Calculated properties

| Crystal | Space group | Case | Functional | Result |
|---|---|---|---|---|
| O4 Rb2 Te1 | I4/mmm | point defect N_O (next to 2 Te), 1 in 20 | SevenNet-0 (machine-learned potential) | substitution energy 4.3 eV |
| C12H10N2S2Sn | P-1 | - | r2SCAN+rVV10 shifted to the HSE06 gap | refractive index at long wavelengths 1.97; electronic permittivity 3.89; refractive index at 589 nm 2.09; birefringence at long wavelengths 0.238; birefringence at 589 nm 0.370; Abbe number 7.2 |